{"formula": "CsCuSCl5", "sg": "C2/c", "xc": "r2SCAN+rVV10", "remark": "the magnetic order is undecided", "net magnetic moment per f.u. [Bohr magnetons]": 0.00}
{"formula": "r-BN", "sg": "R3m", "xc": "r2SCAN+D4", "total spin moment [μB/formula unit]": 0.00}
{"formula": "Mg2V3Mo6N12", "sg": "P-31m", "xc": "PBEsol", "magnetic moment [μB per formula unit]": 0.00}
{"formula": "Co4Pt", "sg": "Immm", "xc": "PBEsol", "remark": "another spin order may be lower", "total magnetic moment [μB/formula unit]": 7.06}
{"formula": "Bi2O3", "sg": "I-43d", "xc": "r2SCAN", "net magnetic moment per f.u. [Bohr magnetons]": 0.00}
{"formula": "CoSi3Ta8", "sg": "P422", "xc": "r2SCAN", "remark": "the magnetic order is undecided", "net magnetic moment [μB per formula unit]": 0.00}
{"formula": "BiCZr3", "sg": "Cmcm", "xc": "r2SCAN+rVV10", "total magnetic moment [μB/formula unit]": 0.00}
{"formula": "AgCu2Ni2", "sg": "Fmm2", "xc": "r2SCAN", "remark": "another spin order may be lower", "total magnetic moment per formula unit [μB]": 1.29}
{"formula": "GdZrTl", "sg": "P63/mmc", "xc": "PBE", "net moment [μB/formula unit]": 8.60}
{"formula": "Pt3Zn", "sg": "P2/m", "xc": "r2SCAN", "total spin moment per formula unit [μB]": 0.00}
{"formula": "LiMnNaS2", "sg": "Cm", "xc": "HSE06", "net magnetic moment [μB/formula unit]": 0.00}
{"formula": "Hf2Mg", "sg": "P63/mmc", "xc": "r2SCAN", "total spin moment [μB per formula unit]": 0.00}
{"formula": "Al3Co4Ge", "sg": "Pmmm", "xc": "PBEsol", "remark": "other calculations of this phase find no net moment", "magnetic moment per formula unit [μB]": 1.37}
{"formula": "Eu2Ge3Mg4Si", "sg": "Amm2", "xc": "PBEsol", "remark": "another spin order may be lower", "total spin moment [μB per formula unit]": 14.04}
{"formula": "ZnCoSe2", "sg": "P-4m2", "xc": "optB88-vdW", "remark": "not the ground state", "net magnetic moment [μB per formula unit]": 2.65}
{"formula": "Ni10Mn3O16", "sg": "C2/m", "xc": "r2SCAN+U", "net moment [μB/formula unit]": 3.00}